Computed values

Compound; Space group; Method; Remark; Result
YIr4Ga6; I-42m; PET-OMAD-S (machine-learned potential); -; unit cell volume (22 atoms) 389.3 Å³
La3CuO2S3; Pnma; DFT-PBE; -; "unit cell volume 700.6 Å³; number of atoms in the cell 36; volume per atom 19.46 Å³"
delta-TiCu; P4/mmm; DFT (LDA); -; "unit cell volume 26.35 Å³; number of atoms in the cell 2"
BaNiBi2; Cmcm; PET-OMat-S (machine-learned potential); -; "unit cell volume 472.9 Å³; number of atoms in the cell 16; volume per atom 29.55 Å³"
cubic Laves phase LuAl₂; -; DFT (LDA); -; unit cell volume (24 atoms) 437.8 Å³
stannite Cu₂HgSnS₄; -; r²SCAN+D3(BJ)-ATM; -; "unit cell volume 337.1 Å³; number of formula units Z 2; volume per atom 21.07 Å³"
Cr3B4; Immm; DFT (LDA); -; "unit cell volume 106.1 Å³; number of formula units Z 2; volume per atom 7.579 Å³"
Sr₂Li₂HfSe₅; C2/m; MACE-MPA-0+D3(BJ) (machine-learned potential); -; "unit cell volume (20 atoms) 471.0 Å³; volume per atom 23.55 Å³"
InAl3N3As; Pm; DFT-r2SCAN; -; "unit cell volume 112.5 Å³; number of atoms in the cell 8; volume per atom 14.06 Å³"
LiBa2AgSb2; P-6m2; vdW-DF-cx; -; "unit cell volume 185.8 Å³; number of formula units Z 1; volume per atom 30.97 Å³"
MgAu₂Ga; P6₃/mmc; PET-OMAD-S (machine-learned potential); -; "unit cell volume 142.4 Å³; number of formula units Z 2"
Sn₃Ge₃Se₃STe₂; Cm; PET-OMAD-S (machine-learned potential); -; "unit cell volume 609.5 Å³; number of formula units Z 2; volume per atom 25.39 Å³"
SnSi₅C₆; P31m; DFT-r2SCAN; -; unit cell volume (Z = 1) 133.6 Å³
Bi; I4₁/amd; vdW-DF; -; unit cell volume (4 atoms) 146.6 Å³
Zr₅SSe₉; P3m1; r²SCAN+D3(BJ); -; "unit cell volume 378.5 Å³; number of formula units Z 1"
Ca₃BiO₃I₃; P2₁/m; r²SCAN+rVV10; -; "unit cell volume 512.8 Å³; number of formula units Z 2; volume per atom 25.64 Å³"
Li₂GeTeO₆; R3; DFT-PBE; -; unit cell volume (hexagonal axes, Z = 3) 327.9 Å³
Cu₂₀O₈(AsO₄)₇(SO₄); P1; r²SCAN+U; -; "unit cell volume (Z = 1) 786.8 Å³; volume per atom 11.57 Å³"
Hf₃V₄N₇; C2/m; DFT-r2SCAN; -; unit cell volume (28 atoms) 285.6 Å³
LaRhSb; I4₁md; r²SCAN+rVV10; -; "unit cell volume 298.2 Å³; number of formula units Z 4; volume per atom 24.85 Å³"
Cu₂AuZn₃; P4/mmm; rSCAN; -; "unit cell volume 81.44 Å³; number of formula units Z 1; volume per atom 13.57 Å³"
NiPd₃Si₈; Pm3̄m; DFT-r2SCAN; -; "unit cell volume 183.1 Å³; number of formula units Z 1"
NdB4; P4/mbm; r²SCAN+rVV10; -; "unit cell volume 215.0 Å³; number of atoms in the cell 20"
alpha-CsPbBr₃; -; DFT (LDA); -; "unit cell volume 193.9 Å³; number of formula units Z 1"
Sc₂PtNi₂Si₂; Pbam; DFT-PBE; -; "unit cell volume (14 atoms) 207.2 Å³; volume per atom 14.80 Å³"
WMoGeSi; Pmm2; vdW-DF2; -; "unit cell volume 67.19 Å³; number of formula units Z 1"
In2Al4N3As3; P3m1; DFT-HSE06; -; "unit cell volume (Z = 1) 212.5 Å³; volume per atom 17.71 Å³"
FeAl₂B₂; P4/mbm; DFT-PBEsol; -; "unit cell volume 94.48 Å³; number of formula units Z 2; volume per atom 9.448 Å³"
TaPb₂; P6₂22; DFT-HSE06; -; "unit cell volume 204.4 Å³; number of atoms in the cell 9"
Lu2Ru2O7; Fd-3m; DFT-PBEsol; doubtful; "unit cell volume (88 atoms) 998.1 Å³; volume per atom 11.34 Å³"
Rb2NaSmCl6; Fm-3m; SCAN+rVV10; -; unit cell volume (Z = 4) 1190 Å³
Pt₄BP; P4/mmm; SevenNet-l3i5 (machine-learned potential); -; unit cell volume (Z = 1) 86.23 Å³